Simulation summary

## HgSbP (Cm)
r2SCAN+D3(BJ) results
min. Hg–1NN distance: 3.393 Å
first-shell Hg bond distance (max.): 3.743 Å